First-principles data

the platinum indium silicide PtInSi (space group P4/nmm) was studied in r²SCAN, where its Pt 5d PDOS at E_F (states/eV/Pt atom) equals 0.15, its In 5s PDOS at E_F (states/eV/In atom) equals 0.049, its In 5p PDOS at E_F (states/eV/In atom) equals 0.28 and its Si 3p PDOS at E_F (states/eV/Si atom) equals 0.27.